Computed values

Crystal & Symmetry & Method & Energy of formation [eV/atom] \\
\hline
CAl4Cl6O & R3m & HSE06+D3(BJ) & -1.0 \\